Simulation summary

- ZrF4 (space group P21/c), interstitial H: r2SCAN with HSE06 band edges unpaired electrons (charge +1) 0.00, unpaired electrons (charge 0) 1, unpaired electrons (charge -1) 0.00
- orthorhombic Rb4Mg3H10 (space group Cmce), Li at an interstitial site (Li_i): r2SCAN with HSE06 band edges (remark: further charges may be stable) unpaired electrons (charge +1) 0.00, unpaired electrons (charge 0) 1
- α-AgGaO2 (space group R-3m), O vacancy: r2SCAN with HSE06 band edges (remark: further charges may be stable) unpaired electrons (charge +2) 0.00, unpaired electrons (charge +1) 1, unpaired electrons (charge 0) 0.00
- monoclinic V2O5 (space group Cc), Cl substitutional on O (Cl_O), Wyckoff site 4a, x = 0.52, y = 0.16, z = 0.02: r2SCAN with HSE06 band edges unpaired electrons (charge +1) 0.00, unpaired electrons (charge 0) 1
- ScOCl (space group Pmmn), O vacancy: r2SCAN+rVV10 with HSE06 band edges unpaired electrons (charge +2) 0.00, unpaired electrons (charge +1) 1, unpaired electrons (charge 0) 0.00, unpaired electrons (charge -1) 1, unpaired electrons (charge -2) 2